{"formula": "Te₂SeO₇", "sg": "Pmn2₁, orthorhombic", "xc": "r²SCAN", "cell volume per atom [Å³/atom]": 16}
{"formula": "Si–Sb–Te glass (13 at.% Si, 32 at.% Sb and 55 at.% Te)", "xc": "r²SCAN+rVV10", "remark": "a learned potential made the glass; this method failed its lab check; its conductivities tend to be low", "harmonic Allen-Feldman heat conductivity at 300 K [W m⁻¹ K⁻¹]": 0.132, "thermal diffusivity α at 300 K [mm²/s]": 0.118}
{"formula": "NaSr₃Be₃(BO₃)₃F₄", "sg": "R3m, rhombohedral", "xc": "HSE06", "calculated energy band gap [eV]": 6.8}
{"formula": "Cmcm BaZnOS(010) on P63mc ZnS(10-10) [4H polytype]", "xc": "r²SCAN+rVV10 with HSE06 band edges", "valence band discontinuity ΔEv (positive if higher in BaZnOS) [eV]": -0.423, "conduction band discontinuity ΔEc (positive if higher in BaZnOS) [eV]": -0.486}
{"formula": "LaF", "sg": "P-3m1, trigonal", "xc": "r²SCAN", "ρ_calc [g cm⁻³]": 5.59, "energy above the lowest-energy combination of other phases [meV atom⁻¹]": 40, "cohesion energy [eV atom⁻¹]": 5.37, "electronic density of states at the Fermi level N(EF) [per eV per atom]": 0.32}
{"formula": "Ta₃AuC₂", "sg": "P6₃/mmc, hexagonal", "xc": "r²SCAN", "elastic stiffness constant C11 [GPa]": 414, "elastic stiffness constant C12 [GPa]": 134, "elastic stiffness constant C13 [GPa]": 200, "elastic stiffness constant C33 [GPa]": 380, "elastic stiffness constant C44 [GPa]": 109}
{"formula": "MgY2Sc", "sg": "P4mm", "case": "(110) surface, 14.9 Å film", "xc": "HISS", "remark": "doubtful: it includes the strain energy of another functional's geometry", "specific surface energy [J m⁻²]": 1.0}
{"formula": "Ba₂SrCaAu", "sg": "P4/mmm, tetragonal", "xc": "r²SCAN", "average partial charge on barium by Bader partitioning [e]": 0.89, "average partial charge on strontium by Bader partitioning [e]": -0.31, "average partial charge on calcium by Bader partitioning [e]": 0.65, "average partial charge on gold by Bader partitioning [e]": -2.12}
{"formula": "C₁₀H₁₀ClCrNO₃", "sg": "P-1, triclinic", "xc": "r²SCAN+rVV10", "elastic stiffness constant C24 [GPa]": 1.3, "elastic stiffness constant C25 [GPa]": 3.1, "elastic stiffness constant C26 [GPa]": -0.5, "elastic stiffness constant C34 [GPa]": -5.5, "elastic stiffness constant C35 [GPa]": -7.6, "elastic stiffness constant C36 [GPa]": 0.8}
{"formula": "TaBr₂Cl₂", "sg": "Immm, orthorhombic", "xc": "r²SCAN+rVV10 shifted to the HSE06 gap", "calculated onset–gap separation (E_onset − E_gap) [eV]": 0.66, "threshold energy for direct absorption of 10 per micrometer [eV]": 3.70, "coefficient of direct absorption for 589 nm light [per μm]": 0.00, "ideal solar conversion efficiency of a 0.5 micron thick PV cell without phonon-assisted absorption [%]": 7.8}
{"formula": "B2 CoFe", "sg": "Pm-3m, cubic", "case": "(111) in-plane biaxial strain of -1%", "xc": "PBEsol+DMFT", "maximum long-time d-shell magnetic moment in the paramagnetic phase [μB]": 2.373, "instantaneous d-shell moment (maximum over sites) [μB]": 2.654}
{"formula": "Cu₇In", "sg": "Fm-3m, cubic", "xc": "AM05", "average DOS within approximately ±0.4 eV of the Fermi level [states/eV per atom]": 0.271}
{"formula": "Sc₄MgAgIn₂", "sg": "R-3m, rhombohedral", "xc": "r²SCAN", "ρ_calc [g cm⁻³]": 5.16}
{"formula": "Ca2Rh4ZnGe3", "sg": "P-4m2", "xc": "r²SCAN", "number of 4d electrons per rhodium atom in filled states": 8.6, "rhodium 4d band centre (filled states only, Fermi level at zero) [eV]": -2.74, "number of 3d electrons per zinc atom in filled states": 10, "zinc 3d band centre (filled states only, Fermi level at zero) [eV]": -7.39, "number of 4s electrons per germanium atom in filled states": 1.5, "germanium 4s band centre (filled states only, Fermi level at zero) [eV]": -9.35}
{"formula": "UAsP", "sg": "P4/nmm, tetragonal", "xc": "r²SCAN", "magnetization M [μB/atom]": 0.0}
{"formula": "NbI₃", "sg": "Pmmn, orthorhombic", "xc": "r²SCAN+rVV10", "cell volume per atom [Å³/atom]": 36}